Simulation summary

At the r2SCAN level, CaFe2O4-type NaTi2O4 (remark: the magnetic order is undecided) shows a net magnetic moment of 0.14 μB per atom.
According to r2SCAN, intermetallic Mg4Pd3In (P4/mmm) (remark: metallic, and in good metals electrons carry most of the heat) has a bulk over shear modulus of 2.75, a longitudinal sound speed of 4.42 km/s, a transverse sound speed of 2.19 km/s, a mean sound speed of 2.46 km/s, a Debye temperature of 284 K and a minimum lattice thermal conductivity of 0.74 W/(m K).
At the r²SCAN+rVV10 level, C14H19N (P-1) shows an electron density of states mass of 8.6 m_e, an effective density of conduction states at 300 K of 6.4e+20 per cm³, a distance to the next conduction band of 0.06 eV, a hole mass of 12 m_e, a hole density of states mass of 12 m_e and an effective density of valence states at 300 K of 1e+21 per cm³.
According to r2SCAN, substitutional phosphorus neighboring hydrogen at an interstitial site in diamond cubic elemental silicon (Fd-3m) has a metastable transition level above valence band (+2/+1) of 0.16 eV.
At the r²SCAN shifted to the HSE06 gap level, CuCNH2S2 (P212121) shows a refractive index at 589 nm (along a) of 2.69, a refractive index at 589 nm (along b) of 2.14 and a refractive index at 589 nm (along c) of 2.49.
At the r²SCAN+rVV10 level, Tl3SbBr6 (P21/c) shows an energy above hull of 19 meV/atom, a cohesive energy of 2.71 eV/atom, a density of 5.89 g/cm³ and a formation energy with spin-orbit coupling of -0.781 eV/atom.
At the HSE06 + SOC level, Th2AlH4 (I4/mcm) shows a undoped Seebeck coefficient (a, 300 K) of 1 μV/K, a undoped Seebeck coefficient (a, 600 K) of 0 μV/K, a undoped Seebeck coefficient (a, 900 K) of -1 μV/K, a undoped Seebeck coefficient (c, 300 K) of 8 μV/K, a undoped Seebeck coefficient (c, 600 K) of 15 μV/K and a undoped Seebeck coefficient (c, 900 K) of 17 μV/K.
According to PBEsol, FeSi (P21/c) has a density of states within about 0.2 eV of the Fermi level of 0.900 states/eV per atom, a spin polarisation near the Fermi level of -21.74 % and a largest spin moment on one atom of 0.800 μB.